First-principles data

[SevenNet-l3i5 (machine-learned potential)] Sc2O3 (space group R-3c, rhombohedral): unit-cell volume (hexagonal axes, Z = 6) = 358.9 Å³
[r2SCAN meta-GGA] SiP (space group R3m, rhombohedral): unit cell volume (hexagonal axes, Z = 6) = 258.0 Å³
[DFT (PBEsol)] Mo12Rh3Pb (space group Fm-3, cubic): volume of the conventional unit cell = 986.2 Å³, number of atoms in the cell = 64
[r2SCAN meta-GGA] SnPbSi3Ge5 (space group Cm, monoclinic): cell volume V = 487.4 Å³, number of atoms in the cell = 20
[AM05] ZrOs (space group Pm-3m): cell volume V = 34.10 Å³, number of atoms in the cell = 2, volume per atom = 17.05 Å³
[r2SCAN meta-GGA] Sc3IrO6 (space group R-3, rhombohedral): unit cell volume (hexagonal axes) = 703.2 Å³, number of atoms in the cell = 60
[r2SCAN meta-GGA] bcc K: unit-cell volume = 152.0 Å³, number of atoms in the cell = 2, volume per atom = 76.00 Å³
[r²SCAN+rVV10] BaRuInP (space group P4/nmm, tetragonal): cell volume = 202.6 Å³, number of formula units Z = 2
[r2SCAN meta-GGA] Hf2PtSi2 (space group C2/m, monoclinic): unit cell volume = 332.4 Å³, number of formula units Z = 4, volume per atom = 16.62 Å³
[PBE+D3(BJ)] MoBiBr (space group P-6m2): volume of the conventional unit cell = 137.8 Å³, number of formula units Z = 2
[r²SCAN+U] Ba2CaUO6 (space group Fm-3m, cubic): cell volume V (Z = 4) = 658.8 Å³
[LAK] stannite Cu2CdSnSe4: volume of the unit cell = 416.2 Å³, number of formula units Z = 2, volume per atom = 26.01 Å³
[r²SCANh] chalcopyrite ZnGeAs2: volume of the unit cell (Z = 4) = 358.6 Å³, volume per atom = 22.41 Å³
[r²SCAN+rVV10] Ra2AmS6 (space group P42/nmc, tetragonal): unit cell volume = 488.0 Å³, number of formula units Z = 2
[PBE+D3(BJ)] CuMgS2 (space group P-6m2, hexagonal): conventional cell volume = 231.7 Å³, number of formula units Z = 3
[DFT (PBEsol)] WNiSi (space group Pnma, orthorhombic): unit cell volume (12 atoms) = 149.5 Å³
[r2SCAN meta-GGA] KMnAs (space group P4/nmm, tetragonal): unit cell volume (Z = 2) = 148.7 Å³, volume per atom = 24.78 Å³
[MS1] Pd3Au (space group I4/mmm, tetragonal): unit-cell volume = 121.4 Å³, number of formula units Z = 2
[r2SCAN meta-GGA] HfTaCu2 (space group P-6m2, hexagonal): unit cell volume (4 atoms) = 64.07 Å³
[r2SCAN meta-GGA] AlB2-type HfB2 (space group P6/mmm, hexagonal): unit cell volume = 29.64 Å³, number of atoms in the cell = 3, volume per atom = 9.881 Å³
[r2SCAN meta-GGA] AgTiWO6 (space group C2/c, monoclinic): unit-cell volume = 434.5 Å³, number of atoms in the cell = 36, volume per atom = 12.07 Å³
[r2SCAN meta-GGA] VTa2 (space group I4/mmm, tetragonal): unit-cell volume (6 atoms) = 99.05 Å³
[DFT (PBEsol)] D03 Fe3Ga: conventional cell volume (Z = 4) = 181.9 Å³
[r2SCAN meta-GGA] ThCr2Si2-type PrCo2P2: cell volume (Z = 2) = 154.2 Å³